[r²SCAN+rVV10] tin(II) selenide (SnSe) (P2₁/m): ratio of bulk modulus to shear modulus = 1.69, compressional wave velocity = 2.99 km/s, v_t = 1.72 km/s, average sound velocity = 1.91 km/s, T_Debye = 190 K, minimum lattice contribution to the thermal conductivity = 0.40 W m-1 K-1; vs expt.: SnSe (Pnma): transverse speed of sound 1250 m/s (ultrasonic pulse echo); SnSe (orthorhombic distorted rock salt, Pnma): Debye temperature 188 K (300 K); SnSe (α, Pnma): longitudinal speed of sound 2717 m/s
[DFT-r2SCAN] Ba₂Sr₃Al₉ (R3̄m): C11 = 90.7 GPa, C12 = 19.5 GPa, C13 = 20.1 GPa, C33 = 81.8 GPa, C44 = 29.4 GPa, C14 = 7.9 GPa
[DFT-r2SCAN] Sc₃MgCu₄ (R3̄m): closest Sc–Cu contact distance = 2.75 angstrom, closest Mg–Cu contact distance = 2.79 angstrom
[r²SCAN+rVV10 shifted to the HSE06 gap] C₁₃H₁₄AgClN₂O₄S₂ (P1̄): refractive index n at 38° from [100] (λ = 589 nm) = 1.64, n(589 nm) at 43° from c = 1.94, n(589 nm) at 25° from the b axis = 2.01
[r²SCAN+U] SrCo₃(P₂O₇)₂ (P2₁/c): band gap pressure coefficient = -8.9 meV/GPa, calculated ∂E_g/∂(ln V) = 0.86 eV, calculated V(∂E_g^dir/∂V) = 0.90 eV, logarithmic volume derivative of the magnetic moment = 0.01, bulk modulus = 96.9 GPa
[DFT-r2SCAN] Gd3ZrO (Pm-3m): zz component of the Gd electric-field-gradient tensor in its principal axis system = -11.7 ×10²¹ V/m², η_Q(Gd) = 0.00, Gd quadrupolar coupling magnitude = 360 MHz, highest zero-field quadrupole resonance frequency of the Gd nuclei = 180 MHz, zz component of the Zr electric-field-gradient tensor in its principal axis system = 0.34 ×10²¹ V/m², η_Q(Zr) = 0.00
[DFT-r2SCAN] calcium zirconium borate (CaZr(BO₃)₂) (R3̄): ⟨ħω_LO⟩ = 74 meV
[r²SCAN+rVV10] Ti2AsSe2 (R-3m): wavelength of the dip in R(λ) = 600 nm, reflectivity at the dip = 35 %
[DFT-HSE06] BaBeTh₂N₄ (Cmcm): calculated smallest valence-to-conduction band separation at the same k-point = 2.22 eV, bandgap calculated with spin–orbit coupling (SOC) = 1.51 eV, calculated lowest direct bandgap including spin-orbit interaction = 1.95 eV
[DFT-r2SCAN] Mg₂Cu₃Si (P6₃/mmc), isolated Ir impurity (remark: it replaces Cu; with a chemical potential of -0.28 eV for the replaced atom): solution energy relative to the elemental solute = -1.16 eV
[DFT-r2SCAN] BaO₃ (Aea2): b-axis hole effective mass = 2.2 m_e, m_h* along a = 2.9 m_e, m_h* (∥ c) = 3.3 m_e
[DFT-r2SCAN] Rb₂NaAgF₆ (Fm3̄m): calculated smallest valence-to-conduction band separation at the same k-point = 1.34 eV
[r²SCAN+rVV10] K₂ZrS₄ (Pbca): m_h* along a = 0.72 m_e, b-axis hole effective mass = 20 m_e, m_h* (∥ c) = 23 m_e
[MGGAC] NiAgTe (F4̄3m), lattice fixed to that of NiCuTe: calculated energy band gap = 0.0 eV
[r²SCAN+rVV10] C₁₉H₁₄Au₂Cl₂NP (P1̄): closest H–C contact distance = 1.08 angstrom, closest N–C contact distance = 1.16 angstrom, smallest carbon–carbon separation d_min = 1.39 angstrom, closest C–P contact distance = 1.80 angstrom, closest Au–C contact distance = 1.90 angstrom, closest Au–P contact distance = 2.23 angstrom
[r²SCAN+rVV10] C15H11Br2N3Zn (C2/c): effective hole mass along a direction tilted 19° from the c axis = 7.4 m_e, b-axis hole effective mass = 8.3 m_e, hole effective mass at 19° from the normal to the bc plane = 44 m_e